Ge2Sn (I-4m2, No. 119) by DFT (r2SCAN) → cell volume 321.3 Å³, number of atoms in the cell 12
Sc3RhCo2 (P4/mmm, No. 123) by DFT (PBEsol) → volume of the conventional unit cell (6 atoms) 90.71 Å³